DFT results

compound, space group, system, method, remark, result
Mg3PdAl3Si2, "P-62m, no. 189", -, r²SCAN, -, average Bader charge of Mg 1.62 e; average Bader charge of Pd -3.58 e; average Bader charge of Al 1.45 e; average Bader charge of Si -2.80 e
PdAuGa, "P-62m, no. 189", -, r²SCAN, -, imaginary part of the interband dielectric function at 3 eV 11; imaginary part of the interband dielectric function at 5 eV 7.0
Zr12PdZn3, "P4/mmm, no. 123", -, r²SCAN, -, imaginary part of the interband dielectric function at 0.5 eV 101; imaginary part of the interband dielectric function at 0.75 eV 62; imaginary part of the interband dielectric function at 1 eV 49; imaginary part of the interband dielectric function at 1.25 eV 43; imaginary part of the interband dielectric function at 1.5 eV 37; imaginary part of the interband dielectric function at 2 eV 23
TaCrGa, Imma, -, r²SCAN, -, net magnetic moment μ 0.00 μB/atom
Ir4Zn2InSn, "P4/mmm, no. 123", -, r²SCAN, -, C11 341 GPa; C12 139 GPa; C13 176 GPa; C33 299 GPa; C44 100 GPa; C66 62.5 GPa
Co2Mn3Cr(PO4)6, "P1, no. 1", -, r2SCAN+U, -, rigidity modulus 52.1 GPa; E-modulus 140 GPa; Poisson's ratio ν 0.34; calculated density 3.58 g/cm^3; bulk modulus (K) 148 GPa; universal anisotropy index (5G_V/GR + KV/KR − 6) 1.5
HfZn4, "Imma, no. 74", -, r²SCAN, -, C11 171 GPa; C12 65.8 GPa; C13 88.1 GPa; C22 188 GPa; C23 61.4 GPa; C33 175 GPa
NaLiZrSe3, "P2_1/m, no. 11", -, r²SCAN, -, m*_DOS (electrons) 2.5 m0; electron effective density of states (Nc) at 300 K 9.7e+19 cm⁻³; gap to the next-higher conduction band 0.14 eV; effective mass of holes 0.55 m0; valence band DOS mass 1.1 m0; effective density of states in the valence band at 300 K 2.8e+19 cm⁻³
PbTiO4, "I4_1md, no. 109", -, r2SCAN shifted to the HSE06 gap, -, static refractive index n(0) 2.40; ion-clamped dielectric constant 5.77; n at 589 nm 2.54; optical birefringence (λ → ∞) 0.203; 589 nm birefringence 0.218; optical absorption edge at 1 μm⁻¹ (direct transitions only) 3.05 eV
ordered In0.5Ga0.5As0.75Sb0.25, "P3m1, no. 156", at a pressure of 2 GPa, GGA-PBEsol, -, V/N 26.0 Å3/atom
Sc3MgPd4, "R-3m, no. 166", -, r²SCAN, -, C11 172 GPa; C12 89.4 GPa; C13 83.7 GPa; C33 177 GPa; C44 31.3 GPa; C14 -6.6 GPa
Mg2P2Se6, "R-3, no. 148", -, r2SCAN+rVV10, -, rigidity modulus 18.4 GPa; E-modulus 45.2 GPa; Poisson's ratio ν 0.23; calculated density 4.06 g/cm^3; bulk modulus (K) 22.7 GPa; universal anisotropy index (5G_V/GR + KV/KR − 6) 3.6
CaLaMg, "I4mm, no. 107", -, r²SCAN, -, intraband plasma frequency 2.35 eV; RMS Fermi velocity 2.64 ×10⁵ m/s; ρ0 × λ 24.9 ×10⁻¹⁶ Ω m²; minimum plasma frequency 1.47 eV; max. plasma freq. 2.69 eV; ρλ product along the best axis 19.6 ×10⁻¹⁶ Ω m²
CaEu2Ag2(2 0 1) slab, "P4/mbm, no. 127", -, RPBE, -, RPBE molecular adsorption energy of N2 -1.76 eV
YZrGa3, "Cmmm, no. 65", -, r²SCAN, -, bulk elastic modulus 83 GPa
Pd3Pt4In, "C2/m, no. 12", -, r²SCAN, -, Fermi-level density of states g(EF) in the presence of SOC 1.09 per eV per atom
Ba7Cr(BO3)6, "P-1, no. 2", -, r2SCAN+U shifted to the HSE06 gap, -, calculated absorption onset relative to the band gap 0.01 eV; optical absorption edge at 10 μm⁻¹ (direct transitions only) 2.10 eV; maximum theoretical PV efficiency for a 0.5-micrometer-thick absorber (direct absorption only) 23.6 %
Nd6P4Te, "Cmcm, no. 63", -, r²SCAN, -, rigidity modulus 37 GPa; E-modulus 93 GPa
In3BNSb3, "R3m, no. 160", -, r²SCAN, without LO-TO splitting, highest Γ-point phonon frequency 532 1/cm
Ba3Sn8Bi, "P3m1, no. 156", -, r²SCAN, -, color coordinate L* 85; CIELAB red-green coordinate a* 0.00; b* 3; CIELAB chroma 3
CaY2ZrO6, "R3, no. 146", "Ca antisite on the Y site, 3a site at (0, 0, 0.72)", r2SCAN with HSE06 band edges, -, zero-phonon line for electron capture in charge state 0 5.07 eV; Franck-Condon shift dFC for capture of an electron by a center of charge 0 1.04 eV; average phonon energy ⟨ħω⟩ for electron trapping at a defect of charge 0 52 meV; Huang–Rhys factor (lower bound) for electron capture in the 0 charge state 19.9; classical barrier for nonradiative electron capture in the 0 charge state 3.89 eV; PL band maximum ħω_max for radiative capture of a CBM electron in charge state 0 4.03 eV
EuTiCr3As5, "P4/nmm, no. 129", -, r²SCAN, -, calculated density 6.48 g/cm^3; energy relative to competing phases 329 meV/atom; cohesive energy Ec 3.58 eV per atom; N(EF) 0.64 per eV per atom
K3Cu3P2, "R-3m, no. 166", CB electrons, HSE06+SOC, -, thermopower at 600 K for a doping level of 1e+18 cm⁻³ -603 uV/K; thermopower at 600 K for a doping level of 1e+19 cm⁻³ -405 uV/K; thermopower at 600 K for a doping level of 1e+20 cm⁻³ -217 uV/K; thermopower at 600 K for a doping level of 1e+21 cm⁻³ -82 uV/K
CaCuF5, "C2/c, no. 15", -, r²SCAN, -, hull distance 9 meV/atom; cohesive energy Ec 4.24 eV per atom; calculated density 3.42 g/cm^3
Lu3PSe2, P-3m1, -, r²SCAN, -, V/N 21.8 Å3/atom
Tl2CdUBr8, "P2/m, no. 10", -, r2SCAN+U, -, hull distance 70 meV/atom; calculated density 5.17 g/cm^3
ordered YAgTe1.5S0.5, "Cm, no. 8", -, r2SCAN+rVV10, without LO-TO splitting, highest Γ-point phonon frequency 268 1/cm
CrMnRh2, "P4/mmm, no. 123", -, r²SCAN, -, logarithmic derivative of the magnetic moment with respect to volume 1.01; bulk modulus (K) 171 GPa
Mn16Ni3ZnBi8, "P422, no. 89", -, r²SCAN, -, net magnetic moment μ 2.33 μB/atom
ordered Y3PTe0.5Se1.5(1 0 0) slab, "C2/m, no. 12", "top layer Se, then P", r²SCAN, -, workfunction 2.89 eV
Pt2Al3, "I4/mmm, no. 139", -, PET-OMat-S (machine-learned potential), -, lowest optical-branch frequency at the BZ center (negative for an imaginary mode) 71.97 1/cm
AsCl11, P-1, -, r2SCAN+rVV10, -, calculated electronic band gap 1.50 eV